Q: What does HSE06 with spin–orbit coupling give for electrons in CdF₆Pd (R-3, no. 148)?
A: The Seebeck coefficient at 900 K (doping 1e+18 per cm³) is -840 μV/K, the Seebeck coefficient at 900 K (doping 1e+19 per cm³) is -642 μV/K, the Seebeck coefficient at 900 K (doping 1e+20 per cm³) is -443 μV/K and the Seebeck coefficient at 900 K (doping 1e+21 per cm³) is -245 μV/K.

Task: estimate the r2SCAN with spin–orbit coupling result for holes in AuScSnTe₃ (P2₁/m, no. 11) (remark: The undoped crystal's own electrons and holes change the coefficient by 10 μV/K or more up to 10¹⁹ per cm³ at 600 K and up to 10²⁰ at 900 K, and the second set's often at heavier doping and lower temperature too. Those values hang on the gap, and on giving electrons and holes the same relaxation time. r2SCAN usually makes a gap too narrow. HSE06 gives these bands a gap of 0.54 eV).
Answer: Seebeck coefficient at 900 K (doping 1e+18 per cm³) 55 μV/K, Seebeck coefficient at 900 K (doping 1e+19 per cm³) 94 μV/K, Seebeck coefficient at 900 K (doping 1e+20 per cm³) 202 μV/K and Seebeck coefficient at 900 K (doping 1e+21 per cm³) 69 μV/K

Task: estimate the r2SCAN with spin–orbit coupling result for electrons in Al₅Sb₃Te₃ (Pmm2, no. 25).
Answer: Seebeck coefficient at 900 K (doping 1e+18 per cm³) -682 μV/K, Seebeck coefficient at 900 K (doping 1e+19 per cm³) -494 μV/K, Seebeck coefficient at 900 K (doping 1e+20 per cm³) -300 μV/K and Seebeck coefficient at 900 K (doping 1e+21 per cm³) -132 μV/K

Task: estimate the HSE06 with spin–orbit coupling result for electrons in LiReO2F4 (P-421m) (remark: The electrons are so heavy that they may hop rather than move in bands, which the calculation assumes).
Answer: Seebeck coefficient at 900 K (doping 1e+18 per cm³) -875 μV/K, Seebeck coefficient at 900 K (doping 1e+19 per cm³) -676 μV/K, Seebeck coefficient at 900 K (doping 1e+20 per cm³) -478 μV/K and Seebeck coefficient at 900 K (doping 1e+21 per cm³) -277 μV/K

Task: estimate the HSE06 with spin–orbit coupling result for electrons in O₉P₂Ti₂ (P-1, no. 2) (remark: The electrons are so heavy that they may hop rather than move in bands, which the calculation assumes).
Answer: Seebeck coefficient at 900 K (doping 1e+18 per cm³) -886 μV/K, Seebeck coefficient at 900 K (doping 1e+19 per cm³) -687 μV/K, Seebeck coefficient at 900 K (doping 1e+20 per cm³) -489 μV/K and Seebeck coefficient at 900 K (doping 1e+21 per cm³) -292 μV/K

Task: estimate the r2SCAN with spin–orbit coupling result for electrons in GeScSe₃ (Cmc2₁, no. 36) (remark: The undoped crystal's own electrons and holes change the coefficient by 10 μV/K or more up to 10²¹ per cm³ at 300 K, up to 10²¹ at 600 K and up to 10²¹ at 900 K, and the second set's often at heavier doping and lower temperature too. Those values, of which some even have their sign reversed, hang on the overlap, and on giving electrons and holes the same relaxation time. r2SCAN can close a real gap. HSE06 gives these bands no gap).
Answer: Seebeck coefficient at 900 K (doping 1e+18 per cm³) -1 μV/K, Seebeck coefficient at 900 K (doping 1e+19 per cm³) 0 μV/K, Seebeck coefficient at 900 K (doping 1e+20 per cm³) 0 μV/K and Seebeck coefficient at 900 K (doping 1e+21 per cm³) 3 μV/K

Q: What does r2SCAN with spin–orbit coupling give for electrons in AlO₆Sc₃ (R-3, no. 148)?
A: The Seebeck coefficient at 900 K (doping 1e+18 per cm³) is -839 μV/K, the Seebeck coefficient at 900 K (doping 1e+19 per cm³) is -640 μV/K, the Seebeck coefficient at 900 K (doping 1e+20 per cm³) is -442 μV/K and the Seebeck coefficient at 900 K (doping 1e+21 per cm³) is -249 μV/K.

Q: What does HSE06 with spin–orbit coupling give for holes in CaBPO5 (P3121)?
A: The Seebeck coefficient at 900 K (doping 1e+18 per cm³) is 747 μV/K, the Seebeck coefficient at 900 K (doping 1e+19 per cm³) is 548 μV/K, the Seebeck coefficient at 900 K (doping 1e+20 per cm³) is 350 μV/K and the Seebeck coefficient at 900 K (doping 1e+21 per cm³) is 144 μV/K.